DFT results

r2SCAN meta-GGA predicts that corundum-type Mg$_{4}$Nb$_{2}$O$_{9}$ has a thermal expansion contribution to the band gap temperature coefficient at 300 K of -0.03 meV/K, a band gap shift due to zero-point lattice expansion of -12 meV and an implicit (lattice dilation) shift of E$_{g}$ at 300 K from its static-lattice value of -15 meV.
r2SCAN meta-GGA gives B1 CaO a thermal expansion contribution to the band gap temperature coefficient at 300 K of 0.01 meV/K, a band gap shift due to zero-point lattice expansion of 2 meV and an implicit (lattice dilation) shift of E$_{g}$ at 300 K from its static-lattice value of 3 meV.
r2SCAN meta-GGA predicts that MgAl$_{2}$O$_{4}$ spinel (Fd$\bar{3}$m) has a dE_g/dT at 300 K of -0.71 meV/K, a ΔE$_{g}$(ZPR) of -801 meV, a band gap renormalization at 300 K of -893 meV, an E$_{g}$(300 K) − E$_{g}$(0 K) of -92 meV and a mean optical dielectric constant of 2.90. Experimentally, MgAl2O4 (Fd-3m) has an electronic permittivity of 3 (from n squared).
r2SCAN meta-GGA predicts that LiNbO2 (R3m) has an electron-phonon contribution to the band gap temperature coefficient at 300 K (fixed lattice) of -0.50 meV/K, a fixed-lattice el-ph contribution to ΔE$_{g}$(ZPR) of -282 meV and a vibrational correction to the static bandgap at 300 K without lattice expansion of -366 meV.
r2SCAN meta-GGA gives Ga$_{2}$TeS$_{2}$ (I4$_{1}$md) an electron-phonon contribution to the band gap temperature coefficient at 300 K (fixed lattice) of -0.83 meV/K, a fixed-lattice el-ph contribution to ΔE$_{g}$(ZPR) of -135 meV and a vibrational correction to the static bandgap at 300 K without lattice expansion of -316 meV.
r2SCAN meta-GGA gives YAB (YAl3(BO3)4) (R32) an electron-phonon contribution to the band gap temperature coefficient at 300 K (fixed lattice) of -0.56 meV/K, a fixed-lattice el-ph contribution to ΔE$_{g}$(ZPR) of -1152 meV and a vibrational correction to the static bandgap at 300 K without lattice expansion of -1250 meV.
r2SCAN meta-GGA predicts that CaTaO$_{2}$N (Pmc2$_{1}$) has a dE_g/dT at 300 K of -0.23 meV/K, a ΔE$_{g}$(ZPR) of -323 meV, a band gap renormalization at 300 K of -358 meV, an E$_{g}$(300 K) − E$_{g}$(0 K) of -35 meV and a mean optical dielectric constant of 6.10.
r2SCAN meta-GGA gives anhydrite II (CaSO$_{4}$) an electron-phonon contribution to the band gap temperature coefficient at 300 K (fixed lattice) of -1.26 meV/K, a fixed-lattice el-ph contribution to ΔE$_{g}$(ZPR) of -745 meV and a vibrational correction to the static bandgap at 300 K without lattice expansion of -959 meV.
r2SCAN meta-GGA gives BaCuSi$_{2}$P$_{3}$ (P2$_{1}$/m) a thermal expansion contribution to the band gap temperature coefficient at 300 K of 0.16 meV/K, a band gap shift due to zero-point lattice expansion of 20 meV and an implicit (lattice dilation) shift of E$_{g}$ at 300 K from its static-lattice value of 53 meV.
r2SCAN meta-GGA gives chalcopyrite CuGaS$_{2}$ an electron-phonon contribution to the band gap temperature coefficient at 300 K (fixed lattice) of -0.18 meV/K, a fixed-lattice el-ph contribution to ΔE$_{g}$(ZPR) of -61 meV and a vibrational correction to the static bandgap at 300 K without lattice expansion of -89 meV.
r2SCAN meta-GGA gives GaAl$_{2}$As$_{3}$ (gallium aluminum arsenide) (Cc) a thermal expansion contribution to the band gap temperature coefficient at 300 K of 0.02 meV/K, a band gap shift due to zero-point lattice expansion of 7 meV and an implicit (lattice dilation) shift of E$_{g}$ at 300 K from its static-lattice value of 11 meV.
r2SCAN meta-GGA gives chalcopyrite CdSiAs2 (I-42d) an electron-phonon contribution to the band gap temperature coefficient at 300 K (fixed lattice) of -0.21 meV/K, a fixed-lattice el-ph contribution to ΔE$_{g}$(ZPR) of -37 meV and a vibrational correction to the static bandgap at 300 K without lattice expansion of -79 meV.
r2SCAN meta-GGA gives ordered Ga$_{0.75}$Al$_{0.25}$N (Pm) a thermal expansion contribution to the band gap temperature coefficient at 300 K of -0.09 meV/K, a band gap shift due to zero-point lattice expansion of -58 meV and an implicit (lattice dilation) shift of E$_{g}$ at 300 K from its static-lattice value of -70 meV.